DFT results

## Sr2TiSnO6 in Fm-3m
r2SCAN results
B0: 177 GPa

## Sr2CaIn3Bi6 in C2/m
PET-MAD-S 1.6 (machine-learned potential) results
B0: 38 GPa

## AlLa2Y in P4mm
MACE-MPA-0 (machine-learned potential) results
B0: 39 GPa

## La6SnTe5 in C2/m
r²SCAN+rVV10 results
B0: 58 GPa